Simulation summary

| Compound | Space group | System | Functional | Remark | Result |
|---|---|---|---|---|---|
| Al<sub>2</sub>O<sub>3</sub>–ZrO<sub>2</sub>–BaO–SiO<sub>2</sub> glass (53.8 mol% Al<sub>2</sub>O<sub>3</sub>, 18.5 mol% ZrO<sub>2</sub>, 16.9 mol% BaO, 10.8 mol% SiO<sub>2</sub>) | - | - | r2SCAN+rVV10 | a learned potential made the glass; this method failed its lab check; its conductivities tend to be low | thermal conductivity (Allen-Feldman, 100 K) 0.418 W/(m K); thermal conductivity (Allen-Feldman, 150 K) 0.623 W/(m K); thermal conductivity (Allen-Feldman, 200 K) 0.776 W/(m K); thermal conductivity (Allen-Feldman, 250 K) 0.888 W/(m K); thermal conductivity (Allen-Feldman, 400 K) 1.08 W/(m K); thermal conductivity (Allen-Feldman, 500 K) 1.14 W/(m K) |
| tetragonal BaNbO<sub>2</sub>N | P4mm | - | r²SCAN | - | electron Fröhlich coupling constant 1.90; binding energy of the electron polaron 130 meV; conduction-band polaron mass 0.96 m0; effective LO phonon energy ħω_LO 68 meV |
| tetragonal SrPdPtGa<sub>2</sub> | P4/nmm | - | r²SCAN | - | absorption cross section per unit volume of a small sphere in water from 400 to 700 nm 32 μm²/μm³; absorption cross section per unit volume of a small sphere in water from 700 to 1350 nm 3.9 μm²/μm³ |
| triclinic BaAgW<sub>2</sub>O<sub>8</sub> | P-1 | - | r2SCAN and HSE06 | - | highest polar LO phonon frequency 944 cm^-1 |
| tetragonal MgCd<sub>2</sub>ZnTe<sub>4</sub> | I-4 | Te monovacancy (VTe) | HSE06 | - | (2+/0) level relative to the valence band maximum 1.03 eV; (2+/0) level's depth below the conduction band minimum 1.11 eV; (0/2−) level relative to the valence band maximum 2.06 eV; (0/2−) level's depth below the conduction band minimum 0.08 eV |
| film of CuGaSe<sub>2</sub>(110) on InGaP<sub>2</sub>(100) [zincblende (110)] | - | - | r2SCAN+rVV10 with HSE06 band edges | not checked against measurements | valence band offset ΔE<sub>v</sub> (positive if lower in InGaP<sub>2</sub>) 0.10 eV; conduction band offset ΔE<sub>c</sub> (positive if lower in InGaP<sub>2</sub>) -0.31 eV |
| AgBS2 | - | (100) film, about 13 Å thick (on the ordered crystal's own axes), with O for the outermost S | r²SCAN | - | valence band maximum below the vacuum level 5.8 eV |
| cubic Ge<sub>7</sub>Te<sub>8</sub>(100) slab | Fm-3m | - | r²SCAN | - | E<sub>surf</sub> 0.2 J/m2 |